DFT results

crystal  space group  functional  ν of the strongest IR band [1/cm]  maximum IR mode intensity [km/mol]  infrared intensity sum [km/mol]  highest LO frequency of the IR-active modes [1/cm]
Co$_{3}$Fe(PO$_{4}$)$_{4}$  Pm  r2SCAN+U and HSE06  1001  3983  29581  1233